Calculated properties

At the DFT-r2SCAN level, tantalum phosphide [No. 187] shows a mean interband ε″ (800–2500 nm) of 17. According to DFT-r2SCAN, ScHf2B6 [P6/mmm] has a mean interband ε″ (800–2500 nm) of 6.9. According to DFT-r2SCAN, CuAu3 [No. 139] has a mean interband ε″ (800–2500 nm) of 22. According to DFT-r2SCAN, Sc5Ni2 [No. 72] has a mean interband ε″ (800–2500 nm) of 29. At the DFT-r2SCAN level, La2Rh4Sn3 [No. 64] shows a mean interband ε″ (800–2500 nm) of 39. According to DFT-r2SCAN, Ba3Pb5 [No. 63] has a mean interband ε″ (800–2500 nm) of 23. At the DFT-r2SCAN level, PdAu3 [I4/mmm] shows a mean interband ε″ (800–2500 nm) of 14. At the DFT-r2SCAN level, Co5SiB2 [No. 140] shows a mean interband ε″ (800–2500 nm) of 37. At the DFT-r2SCAN level, La3Ru2Cu2Ge4 [Immm] shows a mean interband ε″ (800–2500 nm) of 25. At the DFT-r2SCAN level, MgPd4Au [No. 65] shows a mean interband ε″ (800–2500 nm) of 43. According to DFT-r2SCAN, NiPtGe2 [P21/m] has a mean interband ε″ (800–2500 nm) of 26. At the r2SCAN+rVV10 level, BiTi2Se6 [C2/m] shows a mean interband ε″ (800–2500 nm) of 12. At the DFT-r2SCAN level, CaPtAuSb2 [No. 11] shows a mean interband ε″ (800–2500 nm) of 35. According to DFT-r2SCAN, CaY5Zn6 [No. 65] has a mean interband ε″ (800–2500 nm) of 17. At the DFT-r2SCAN level, Ca2Zn17 [R-3m] shows a mean interband ε″ (800–2500 nm) of 57. At the DFT-r2SCAN level, CrCoAs [No. 189] shows a mean interband ε″ (800–2500 nm) of 24. According to r2SCAN+rVV10, AuGeSb2 [No. 122] has a mean interband ε″ (800–2500 nm) of 17. At the DFT-r2SCAN level, Ba2PdSn2 [No. 12] shows a mean interband ε″ (800–2500 nm) of 17. According to DFT-r2SCAN, Nb4SnC2N [No. 187] has a mean interband ε″ (800–2500 nm) of 43. At the DFT-r2SCAN level, Ca3In2Ge3 [No. 63] shows a mean interband ε″ (800–2500 nm) of 25. At the DFT-r2SCAN level, Nb3MoGa2C2 [P3m1] shows a mean interband ε″ (800–2500 nm) of 31. At the DFT-r2SCAN level, AgPd3S4 [No. 84] shows a mean interband ε″ (800–2500 nm) of 12. According to r2SCAN+rVV10, CuPd2Te6 [No. 162] has a mean interband ε″ (800–2500 nm) of 61. According to DFT-r2SCAN, Ag3Au2Zn [Cmmm] has a mean interband ε″ (800–2500 nm) of 24. At the DFT-r2SCAN level, La4YS5 [No. 87] shows a mean interband ε″ (800–2500 nm) of 5.1. At the DFT-r2SCAN level, Hf2GaGe3 [Amm2] shows a mean interband ε″ (800–2500 nm) of 29. According to DFT-r2SCAN, Sc3Rh2PtGa3 [P-62m] has a mean interband ε″ (800–2500 nm) of 41. According to DFT-r2SCAN, Ni4Rh3Cu [No. 139] has a mean interband ε″ (800–2500 nm) of 76. According to DFT-r2SCAN, CaAgSn2 [No. 139] has a mean interband ε″ (800–2500 nm) of 79. According to DFT-r2SCAN, CaLa2Ru6P6 [Immm] has a mean interband ε″ (800–2500 nm) of 18. At the DFT-r2SCAN level, ScHfRuCu [No. 99] shows a mean interband ε″ (800–2500 nm) of 17. According to DFT-r2SCAN, Ba3AgAu2 [Cmmm] has a mean interband ε″ (800–2500 nm) of 5.0.